Calculated properties

Al4BN5 in R3m by HSE06 => conventional cell volume (hexagonal axes, 30 atoms) 285.3 Å³
NbErPb2O6 in Fm-3m by r2SCAN => cell volume 580.2 Å³, number of atoms in the cell 40